Calculated properties

Within PET-MAD-S 1.6 (machine-learned potential), cubic Ca1 In2 Li1 (F-43m) is found to have a unit cell volume of 381.0 Å³ and a number of formula units Z of 4.
tetragonal Cu1 Mg2 Sc1 (I4/mmm) was studied in GGA-PBEsol, where its cell volume V (16 atoms) equals 306.4 Å³ and its volume per atom equals 19.15 Å³.
Within PET-OMat-S (machine-learned potential), rhombohedral K1 La1 S2 (R-3m) is found to have a cell volume V (hexagonal axes, Z = 3) of 353.4 Å³.
rocksalt YbO was studied in GGA-PBE (remark: doubtful), where its conventional cell volume (Z = 4) equals 106.1 Å³.